compound & space group & functional & result \\
\hline
monoclinic Al₂Cu₆CoRu₃ & No. 8 & DFT-PBEsol & volume of the conventional unit cell 293.6 Å³; number of atoms in the cell 24 \\
trigonal SnZrS₂Se₂ & No. 164 & PBE+D3(BJ) & volume of the conventional unit cell 142.0 Å³; number of formula units Z 1; volume per atom 23.67 Å³ \\
monoclinic LaSrBr₅ & No. 11 & r2SCAN+rVV10 & volume of the conventional unit cell (14 atoms) 473.3 Å³ \\
GaB4N4Sb & Imm2 & DFT-PBEsol & volume of the conventional unit cell (Z = 2) 184.4 Å³ \\
hexagonal NbKO₂ & No. 194 & DFT-HSE06 & volume of the conventional unit cell (Z = 2) 100.2 Å³ \\
CsKPb2Br6 & Amm2 & PET-MAD-S 1.6 (machine-learned potential) & volume of the conventional unit cell 793.8 Å³; number of formula units Z 2 \\
orthorhombic FeZrSi & No. 62 & r2SCAN+rVV10 & volume of the conventional unit cell (12 atoms) 183.5 Å³; volume per atom 15.29 Å³ \\
MgHg2S3 & Cmc21 & DFT-r2SCAN & volume of the conventional unit cell (24 atoms) 596.9 Å³ \\
trigonal Nd₂O₃ & No. 164 & DFT-PBEsol & volume of the conventional unit cell (Z = 1) 72.17 Å³; volume per atom 14.43 Å³ \\
Hf4SnS10 & C2/m & PET-OMAD-S+D3(BJ) (machine-learned potential) & volume of the conventional unit cell (Z = 2) 615.5 Å³ \\
cubic Pb₃CuLa & No. 221 & DFT-r2SCAN & volume of the conventional unit cell 144.2 Å³; number of atoms in the cell 5; volume per atom 28.84 Å³ \\
trigonal Sn₂PbSSe₂ & No. 156 & vdW-DF-cx & volume of the conventional unit cell 162.7 Å³; number of formula units Z 1 \\